HfZrTiRh (space group Imm2, #44)
functional: r2SCAN
energy above the ground-state hull: 65 meV/atom
energy of cohesion: 5.99 eV/atom
total DOS at the Fermi energy: 0.77 per eV per atom
γ$_{bare}$: 7.24 mJ/(mol K²)
D$_{calc}$: 9.49 g/cm3
energy of formation including the spin-orbit interaction: -0.445 eV/atom

amorphous Ge84Al16 oxide
functional: r2SCAN+rVV10
remark: a learned potential made the glass
phonon entropy at 300 K: 2.26 k_B per atom
zero-point energy per atom: 80.4 meV/atom

Y$_3$Mg$_2$RhIr$_2$In (space group Amm2, #38)
functional: r2SCAN
energy above the ground-state hull: 24 meV/atom
energy of cohesion: 4.94 eV/atom
total DOS at the Fermi energy: 0.65 per eV per atom
γ$_{bare}$: 13.86 mJ/(mol K²)
D$_{calc}$: 8.17 g/cm3
energy of formation including the spin-orbit interaction: -0.720 eV/atom

Ir$_2$PtZn$_8$ (space group Cmmm, #65)
functional: r2SCAN
energy above the ground-state hull: 81 meV/atom
energy of cohesion: 3.15 eV/atom
total DOS at the Fermi energy: 0.39 per eV per atom
γ$_{bare}$: 10.2 mJ/(mol K²)
D$_{calc}$: 11.18 g/cm3
energy of formation including the spin-orbit interaction: -0.256 eV/atom

beta-PrZnPO (space group R$\bar{3}$m, #166)
functional: r2SCAN
isochoric molar heat capacity at 50 K: 21.2 J/(mol K)
isochoric molar heat capacity at 100 K: 48.8 J/(mol K)
isochoric molar heat capacity at 200 K: 77.6 J/(mol K)
isochoric molar heat capacity at 298 K: 88.4 J/(mol K)
isochoric molar heat capacity at 600 K: 96.8 J/(mol K)
isochoric molar heat capacity at 1000 K: 98.8 J/(mol K)

Ba$_3$ZnTe$_2$O$_9$ (space group P$\bar{3}$m1, #164)
functional: r2SCAN
energy above the ground-state hull: 88 meV/atom
energy of cohesion: 4.60 eV/atom
total DOS at the Fermi energy: 0.018 per eV per atom
γ$_{bare}$: 0.6 mJ/(mol K²)
D$_{calc}$: 6.75 g/cm3
energy of formation including the spin-orbit interaction: -2.074 eV/atom

AuS (space group C2/m, #12)
functional: r2SCAN+rVV10
vibrational entropy S$_{vib}$ at T = 50 K: 13.8 J/(mol K)
vibrational entropy S$_{vib}$ at T = 100 K: 29.4 J/(mol K)
vibrational entropy S$_{vib}$ at T = 200 K: 53.4 J/(mol K)
vibrational entropy S$_{vib}$ at T = 298 K: 70.6 J/(mol K)
vibrational entropy S$_{vib}$ at T = 600 K: 103.8 J/(mol K)
vibrational entropy S$_{vib}$ at T = 1000 K: 128.8 J/(mol K)

Ti$_2$NbGe$_2$ (space group P4/mbm, #127)
functional: r2SCAN
energy above the ground-state hull: 19 meV/atom
energy of cohesion: 5.39 eV/atom
total DOS at the Fermi energy: 0.47 per eV per atom
γ$_{bare}$: 5.50 mJ/(mol K²)
D$_{calc}$: 6.87 g/cm3

L21 ScCu$_2$Al
functional: r2SCAN
energy above the ground-state hull: 0.0 meV/atom
energy of cohesion: 4.29 eV/atom
total DOS at the Fermi energy: 0.37 per eV per atom
γ$_{bare}$: 3.44 mJ/(mol K²)
D$_{calc}$: 5.66 g/cm3

Sc$_{11}$Ag$_4$Al$_9$ (space group Cmmm, #65)
functional: r2SCAN
energy above the ground-state hull: 32 meV/atom
energy of cohesion: 4.07 eV/atom
total DOS at the Fermi energy: 0.55 per eV per atom
γ$_{bare}$: 31.2 mJ/(mol K²)
D$_{calc}$: 4.16 g/cm3

Rh$_5$Co$_7$ (space group P3m1, #156)
functional: PBEsol+DMFT
electronic specific-heat coefficient γ: 157.9 mJ/(mol K²)

TiCuZnSn (space group Pmmm)
functional: r2SCAN
energy above the ground-state hull: 45 meV/atom
energy of cohesion: 3.52 eV/atom
total DOS at the Fermi energy: 0.40 per eV per atom
γ$_{bare}$: 3.76 mJ/(mol K²)
D$_{calc}$: 7.72 g/cm3
energy of formation including the spin-orbit interaction: -0.194 eV/atom

V$_{12}$RhSn$_3$ (space group Pmmm, #47)
functional: r2SCAN
energy above the ground-state hull: 42 meV/atom
energy of cohesion: 4.61 eV/atom
total DOS at the Fermi energy: 0.90 per eV per atom
γ$_{bare}$: 34.1 mJ/(mol K²)
D$_{calc}$: 7.48 g/cm3
energy of formation including the spin-orbit interaction: -0.160 eV/atom

Ni$_6$As (space group P4/mmm, #123)
functional: r2SCAN
energy above the ground-state hull: 80 meV/atom
energy of cohesion: 4.43 eV/atom
total DOS at the Fermi energy: 1.24 per eV per atom
γ$_{bare}$: 20.44 mJ/(mol K²)
D$_{calc}$: 8.67 g/cm3

K2Pb3ThF12 (space group No. 174), element: F
functional: PET-MAD, harmonic, on a structure that the potential relaxed and DFT didn't
ω$_{upper}$/ω$_{lower}$ of the lowest phonon gap (MLIP, 1 if none): 1.13
zero-point energy from a machine-learned potential: 34.0 meV/atom
harmonic lattice entropy at 298 K from ML force field phonons: 605 J/(mol K)
MLIP-predicted mean fluorine phonon frequency: 222 cm⁻¹
average spring constant of fluorine atoms from a machine-learned force field (MLFF): 63 N/m
MLIP-predicted per-axis RMS thermal displacement of F atoms at 0 K: 0.070 angstrom

TiIrSi (space group Pnma, #62)
functional: PBEsol
lowest zone-center optical phonon frequency (negative if imaginary): 95.48 cm⁻¹
average linear thermal expansion coefficient at 300 K: 6.838 10⁻⁶/K
Grüneisen coefficient at a temperature of 300 K: 1.771
C$_p$ at 300 K: 68.07 J/(mol K)
S(298.15 K): 80.94 J/(mol K)

MgTaIr2 (space group Pmmm)
functional: r2SCAN
energy above the ground-state hull: 52 meV/atom
energy of cohesion: 6.60 eV/atom
total DOS at the Fermi energy: 0.46 per eV per atom
γ$_{bare}$: 4.32 mJ/(mol K²)
D$_{calc}$: 15.77 g/cm3
energy of formation including the spin-orbit interaction: -0.616 eV/atom

Er4GaS2 (space group Cmcm)
functional: r2SCAN, harmonic, at constant volume
isochoric heat capacity at 298 K from r2SCAN harmonic lattice dynamics: 163.8 J/(mol K)

Ca(N$_3$)$_2$·2H$_2$O (space group P2$_1$/c, #14)
functional: r2SCAN+rVV10
vibrational entropy S$_{vib}$ at T = 50 K: 12 J/(mol K)
vibrational entropy S$_{vib}$ at T = 100 K: 48 J/(mol K)
vibrational entropy S$_{vib}$ at T = 200 K: 126 J/(mol K)
vibrational entropy S$_{vib}$ at T = 298 K: 190 J/(mol K)
vibrational entropy S$_{vib}$ at T = 600 K: 335 J/(mol K)
vibrational entropy S$_{vib}$ at T = 1000 K: 464 J/(mol K)

La$_2$PtGa$_3$ (space group Pmm2, #25)
functional: r2SCAN
energy above the ground-state hull: 43 meV/atom
energy of cohesion: 4.60 eV/atom
total DOS at the Fermi energy: 0.81 per eV per atom
γ$_{bare}$: 11.52 mJ/(mol K²)
D$_{calc}$: 8.03 g/cm3
energy of formation including the spin-orbit interaction: -0.923 eV/atom

La$_3$Pd$_3$Bi$_4$ (space group I$\bar{4}$3d, #220)
functional: r2SCAN+rVV10
energy above the ground-state hull: 16 meV/atom
energy of cohesion: 4.59 eV/atom
total DOS at the Fermi energy: 0.70 per eV per atom
γ$_{bare}$: 16.5 mJ/(mol K²)
D$_{calc}$: 9.94 g/cm3
energy of formation including the spin-orbit interaction: -0.966 eV/atom

HfZr2Mn8Al (space group P3m1)
functional: r2SCAN
energy above the ground-state hull: 41 meV/atom
energy of cohesion: 4.09 eV/atom
total DOS at the Fermi energy: 0.65 per eV per atom
γ$_{bare}$: 18.4 mJ/(mol K²)
D$_{calc}$: 7.32 g/cm3
energy of formation including the spin-orbit interaction: -0.159 eV/atom

V12PdPt3 (space group Pmmm)
functional: r2SCAN
energy above the ground-state hull: 22 meV/atom
energy of cohesion: 5.23 eV/atom
total DOS at the Fermi energy: 1.05 per eV per atom
γ$_{bare}$: 39.8 mJ/(mol K²)
D$_{calc}$: 9.83 g/cm3
energy of formation including the spin-orbit interaction: -0.416 eV/atom

Ba$_2$Ni$_4$CuSi$_4$ (space group C2/m, #12)
functional: r2SCAN
energy above the ground-state hull: 39 meV/atom
energy of cohesion: 4.62 eV/atom
total DOS at the Fermi energy: 0.60 per eV per atom
γ$_{bare}$: 15.6 mJ/(mol K²)
D$_{calc}$: 5.60 g/cm3